Calculated properties

Within DFT-r2SCAN, NaYbAs2O7 (space group C2) is found to have a principal component of the electric field gradient at the sodium site of 1.62 ×10²¹ V/m², a ηQ(Na) of 0.42, a magnitude of the Na quadrupole coupling constant of 4.08 MHz, a highest Na NQR frequency of 2.10 MHz, a principal component of the electric field gradient at the arsenic site of 13.1 ×10²¹ V/m² and a ηQ(As) of 0.10.